Computed values

crystal & symmetry & method & remark & result \\
\hline
C14H11ClN4O2S & #2 & r²SCAN+rVV10 & - & energy separation between the two highest valence bands 0.00 eV \\
amorphous 56Ta2O5·30Nb2O5·14Bi2O3 & - & r²SCAN+rVV10 & a learned potential made the glass & Cahill-Pohl lower limit to the thermal conductivity at room temperature 0.70 W/m·K; Cahill-Pohl lower limit to the thermal conductivity at high T 0.74 W/m·K; v_L 3.79 km s⁻¹; transverse sound velocity 2.08 km s⁻¹ \\